Simulation summary

Formula, Space group, Method, net magnetic moment μ [μB/atom]
La3Pt2Si, Cmcm, r²SCAN, 0.00
Ta3B4C, R-3m, r²SCAN, 0.00
CuCdGaS3, Cm, r²SCAN, 0.00
Tl3Sb, Pm-3m, r²SCAN, 0.00